At the r²SCAN+rVV10 level, cubic CoPd7 [Fm-3m] shows a volume of the conventional unit cell (32 atoms) of 461.9 Å³ and a volume per atom of 14.44 Å³.
According to rev-vdW-DF2, trigonal GeSSe [P3m1] has a volume of the unit cell of 64.99 Å³, a number of atoms in the cell of 3 and a volume per atom of 21.66 Å³.
According to DFT-r2SCAN, tetragonal K5Au4O8F [P4/m] has a conventional cell volume of 286.2 Å³, a number of atoms in the cell of 18 and a volume per atom of 15.90 Å³.
At the r²SCAN+rVV10 level, α-BeI2 [Ibam] shows a volume of the unit cell (12 atoms) of 407.5 Å³.
According to vdW-DF2, β-Na2S2 has a volume of the unit cell (8 atoms) of 184.0 Å³.
According to DFT-r2SCAN, W2B2C [Imm2] has a cell volume V (10 atoms) of 95.65 Å³.
At the DFT (LDA) level, orthorhombic Br [Cmce] shows a unit cell volume of 204.8 Å³ and a number of atoms in the cell of 8.
At the DFT (LDA) level, hexagonal Ga2TeSe [P63mc] shows a unit-cell volume of 209.7 Å³ and a number of formula units Z of 2.
According to MACE-MPA-0 (machine-learned potential), monoclinic Mg2Cd4S4TeSe [Cm] has a unit-cell volume (Z = 2) of 661.3 Å³.
According to DFT-r2SCAN, Sc3Te2Se2 [C2/m] has a cell volume (14 atoms) of 360.2 Å³.
According to MACE-MPA-0 (machine-learned potential), cubic Ba2LuNbO6 [Fm-3m] has a cell volume V (Z = 4) of 604.1 Å³.
According to MACE-MPA-0 (machine-learned potential), wurtzite Si0.5Ge0.5 has a cell volume V (4 atoms) of 87.48 Å³ and a volume per atom of 21.87 Å³.
According to DFT-PBEsol, monoclinic Cd4SSe2Te [P2/m] has a cell volume of 183.4 Å³ and a number of formula units Z of 1.
According to SevenNet-l3i5 (machine-learned potential), Zr3SiO8 [Pmmm] has a cell volume (Z = 1) of 126.2 Å³.
At the r²SCAN+D4 level, HfRh3 [Pm-3m] shows a volume of the unit cell (Z = 1) of 59.56 Å³.
According to PET-OMat-S (machine-learned potential), monoclinic Cu2Ga2Se3S [C2] has a unit cell volume of 346.8 Å³ and a number of formula units Z of 2.
At the DFT-PBE level, rhombohedral GaAlAsSb [R3m] shows a conventional cell volume (hexagonal axes) of 320.5 Å³ and a number of formula units Z of 3.
At the DFT-r2SCAN level, orthorhombic Ca2Pt3Si5 [Ibam] shows a conventional cell volume of 688.0 Å³, a number of formula units Z of 4 and a volume per atom of 17.20 Å³.
At the DFT-r2SCAN level, triclinic Ca4ZrN4 [P-1] shows a volume of the unit cell (Z = 2) of 304.7 Å³.
According to DFT-r2SCAN, trigonal Ti6Sn2O [P-3m1] has a volume of the conventional unit cell (9 atoms) of 144.7 Å³ and a volume per atom of 16.08 Å³.
According to r²SCAN+U+rVV10, rhombohedral CuF3 [R-3c] has a unit cell volume (hexagonal axes) of 254.9 Å³ and a number of formula units Z of 6.
At the DFT-r2SCAN level, monoclinic TaMo2W3Al2 [C2] shows a cell volume V (16 atoms) of 249.8 Å³.
According to DFT-r2SCAN, cubic MnFe64Si63 [Pm-3m] has a unit cell volume (Z = 1) of 1299 Å³.
At the DFT (LDA) level, TaNbAgCl12 [P1] shows a cell volume V (15 atoms) of 336.3 Å³.
According to r²SCAN+SOC, rhombohedral Cu5Ge [R32] has a volume of the unit cell (hexagonal axes, Z = 3) of 216.1 Å³ and a volume per atom of 12.01 Å³.
At the DFT-r2SCAN level, monoclinic AuGe4P2 [C2/m] shows a volume of the unit cell (14 atoms) of 278.1 Å³.
At the DFT-r2SCAN level, monoclinic Ca2V2O7(O2) [C2/c] shows a unit cell volume (Z = 4) of 781.6 Å³.
At the DFT-PBEsol level, Bi2GaInO6 [P-6m2] shows a unit cell volume of 143.5 Å³ and a number of atoms in the cell of 10.
According to DFT-r2SCAN, monoclinic Tl2HfBr6 [C2/m] has a volume of the conventional unit cell of 597.0 Å³, a number of formula units Z of 2 and a volume per atom of 33.17 Å³.
According to rSCAN, tetragonal Rb2SBr4 [I4/mmm] has a conventional cell volume (14 atoms) of 528.1 Å³ and a volume per atom of 37.72 Å³.
At the DFT-r2SCAN level, MnRh [Pmma] (remark: not the ground state; doubtful) shows a volume of the conventional unit cell of 49.01 Å³ and a number of atoms in the cell of 4.
According to DFT (LDA), orthorhombic CsTlTiCl5Br [Imm2] has a volume of the unit cell of 458.6 Å³ and a number of formula units Z of 2.